First-principles data

Calculations on CrTiHfN3 [I4mm] with GGA-PBEsol yield a volume of the conventional unit cell (Z = 2) of 119.8 Å³. With r2SCAN+U+rVV10, we obtain for Fe(HSO₄)(SO₄) [P1] a cell volume V of 144.7 Å³, a number of atoms in the cell of 12 and a volume per atom of 12.06 Å³. Calculations on NbMo₂ [Cmme] with DFT-LDA yield a conventional cell volume (12 atoms) of 189.6 Å³ and a volume per atom of 15.80 Å³. Calculations on YCdTl₂ [Fm3̄m] with r2SCAN meta-GGA yield a volume of the conventional unit cell of 410.7 Å³ and a number of formula units Z of 4.